First-principles data

With vdW-DF-C09, we obtain for MgAg2In (Fm-3m) a conventional cell volume of 296.5 Å³, a number of atoms in the cell of 16 and a volume per atom of 18.53 Å³.
Calculations on YNbO4 (P2/c) with SOGGA11 yield a conventional cell volume of 153.1 Å³ and a number of atoms in the cell of 12.
With PBE0, we obtain for Rb3ScF6 (Fm-3m) a conventional cell volume of 810.4 Å³ and a number of formula units Z of 4.
With DFT-PBE, we obtain for ZrIrP (Pnma) a conventional cell volume (12 atoms) of 186.5 Å³.
Calculations on C10H6N2O4Se2 (P21/c) with r2SCAN+rVV10 yield a conventional cell volume of 554.4 Å³ and a number of atoms in the cell of 48.
With DFT-PBE, we obtain for Ba2Au3Sc3O8 (R32) a conventional cell volume (hexagonal axes, 48 atoms) of 781.5 Å³.
With DFT-r2SCAN, we obtain for Gd2Ta2O5N2 (I4122) a conventional cell volume of 568.5 Å³ and a number of atoms in the cell of 44.
Calculations on Ca2CdCuO4 (Cmmm) with MACE-MPA-0 (machine-learned potential) yield a conventional cell volume (16 atoms) of 213.5 Å³ and a volume per atom of 13.35 Å³.
With DFT-HSE06, we obtain for ordered SnS0.2Se0.4Te0.4 (R3m) a conventional cell volume (hexagonal axes) of 869.2 Å³ and a number of atoms in the cell of 30.
Calculations on ordered Ge0.375Sn0.625 (R3m) with DFT-r2SCAN yield a conventional cell volume (hexagonal axes) of 736.3 Å³ and a number of atoms in the cell of 24.
With MACE-MPA-0 (machine-learned potential), we obtain for Sc3Hf2AlRh6 (Immm) a conventional cell volume (24 atoms) of 395.0 Å³.
With DFT-r2SCAN, we obtain for FrCsAg2Te2 (P-3m1) a conventional cell volume of 231.0 Å³, a number of atoms in the cell of 6 and a volume per atom of 38.50 Å³.
Calculations on rock-salt ZrN (Fm-3m) with DFT (LDA) yield a conventional cell volume (Z = 4) of 92.47 Å³.
With DFT-r2SCAN, we obtain for Ba2NiIrO6 (R-3m) a conventional cell volume (hexagonal axes, 60 atoms) of 813.0 Å³.
With HSE06+D3, we obtain for Al2HfF6 (P-3m1) a conventional cell volume (Z = 1) of 153.7 Å³ and a volume per atom of 17.08 Å³.
Calculations on Na2Au (I4/mmm) with r2SCAN+rVV10 yield a conventional cell volume (6 atoms) of 137.0 Å³ and a volume per atom of 22.84 Å³.
Calculations on Sc3Ge6SbTe12 (P-1) with r2SCAN+rVV10 yield a conventional cell volume (22 atoms) of 636.9 Å³.
Calculations on PtB2SiO6 (R-3) with GAM yield a conventional cell volume (hexagonal axes) of 282.3 Å³ and a number of formula units Z of 3.
With vdW-DF3-opt2, we obtain for Hg2Be4S3Se3 (P3m1) a conventional cell volume of 231.4 Å³ and a number of formula units Z of 1.
Calculations on NiGaSn (F-43m) with DFT-PBEsol yield a conventional cell volume (Z = 4) of 204.6 Å³.
Calculations on Zr2NiSn (P21/m) with DFT-HSE06 yield a conventional cell volume of 159.1 Å³ and a number of formula units Z of 2.
With DFT-r2SCAN, we obtain for InBC (P63/mmc) a conventional cell volume (6 atoms) of 74.05 Å³.
With r2SCAN+rVV10, we obtain for Rb2HgNp3S8 (R3m) a conventional cell volume (hexagonal axes) of 1360 Å³ and a number of atoms in the cell of 42.
Calculations on La2RhIr3Ga4 (P-4m2) with DFT-r2SCAN yield a conventional cell volume (Z = 1) of 189.1 Å³.